First-principles data

We ran r²SCAN on Hf2ZrPd2 [P4/mbm] and found that its EFG tensor eigenvalue V<sub>zz</sub> for Hf is 6.97 ×10²¹ V/m², its asymmetry parameter η of the Hf EFG tensor is 0.82, its magnitude of the Hf quadrupole coupling constant is 568 MHz, its highest nuclear quadrupole resonance frequency of hafnium is 113 MHz, its EFG tensor eigenvalue V<sub>zz</sub> for Zr is 6.92 ×10²¹ V/m² and its asymmetry parameter η of the Zr EFG tensor is 0.00.

We ran r2SCAN+rVV10 on BaSr3I8 [R-3m] and found that its EFG tensor eigenvalue V<sub>zz</sub> for Ba is 3.80 ×10²¹ V/m², its asymmetry parameter η of the Ba EFG tensor is 0.00, its magnitude of the Ba quadrupole coupling constant is 21.7 MHz, its highest nuclear quadrupole resonance frequency of barium is 10.8 MHz, its EFG tensor eigenvalue V<sub>zz</sub> for Sr is 1.77 ×10²¹ V/m² and its asymmetry parameter η of the Sr EFG tensor is 0.33.

When La2Fe2C2N [C2/m] is calculated with r²SCAN, the EFG tensor eigenvalue V<sub>zz</sub> for La is 11.7 ×10²¹ V/m², the asymmetry parameter η of the La EFG tensor is 0.64, the magnitude of the La quadrupole coupling constant is 58.2 MHz, the highest nuclear quadrupole resonance frequency of lanthanum is 11.9 MHz, the EFG tensor eigenvalue V<sub>zz</sub> for Fe is 2.82 ×10²¹ V/m² and the asymmetry parameter η of the Fe EFG tensor is 0.41.

We ran r²SCAN on Mg3AuGa [C2/m] and found that its EFG tensor eigenvalue V<sub>zz</sub> for Ga is -3.78 ×10²¹ V/m², its asymmetry parameter η of the Ga EFG tensor is 0.69, its magnitude of the Ga quadrupole coupling constant is 15.6 MHz and its highest nuclear quadrupole resonance frequency of gallium is 8.43 MHz.

We ran r2SCAN+U on MnPaGe<sub>2</sub>O<sub>8</sub> [I-4m2] and found that its EFG tensor eigenvalue V<sub>zz</sub> for Mn is -5.86 ×10²¹ V/m², its asymmetry parameter η of the Mn EFG tensor is 0.00, its magnitude of the Mn quadrupole coupling constant is 46.7 MHz and its highest nuclear quadrupole resonance frequency of manganese is 14.0 MHz.

When C<sub>26</sub>H<sub>34</sub>N<sub>2</sub>O<sub>4</sub> [P-1] is calculated with r2SCAN+rVV10, the EFG tensor eigenvalue V<sub>zz</sub> for N is -9.91 ×10²¹ V/m², the asymmetry parameter η of the N EFG tensor is 0.08, the magnitude of the N quadrupole coupling constant is 4.90 MHz and the highest nuclear quadrupole resonance frequency of nitrogen is 3.77 MHz.

When Ca3Au4Ga4 [Immm] is calculated with r²SCAN, the EFG tensor eigenvalue V<sub>zz</sub> for Ga is 3.78 ×10²¹ V/m², the asymmetry parameter η of the Ga EFG tensor is 0.64, the magnitude of the Ga quadrupole coupling constant is 15.6 MHz and the highest nuclear quadrupole resonance frequency of gallium is 8.32 MHz.

We ran r²SCAN on Y<sub>2</sub>ZrNiCu<sub>2</sub>Al<sub>3</sub> [Amm2] and found that its EFG tensor eigenvalue V<sub>zz</sub> for Ni is -1.99 ×10²¹ V/m², its asymmetry parameter η of the Ni EFG tensor is 0.43, its magnitude of the Ni quadrupole coupling constant is 7.80 MHz, its highest nuclear quadrupole resonance frequency of nickel is 4.02 MHz, its EFG tensor eigenvalue V<sub>zz</sub> for Cu is 2.49 ×10²¹ V/m² and its asymmetry parameter η of the Cu EFG tensor is 0.20.